Computed values

Task: estimate the TM result for cubic ScPtP (space group F-43m, #216).
Answer: volume of the conventional unit cell (12 atoms) 214.0 Å³ and volume per atom 17.84 Å³

Task: estimate the BEEF-vdW result for tetragonal Li2BaTiO4 (space group I-42m, #121).
Answer: volume of the conventional unit cell 219.2 Å³ and number of atoms in the cell 16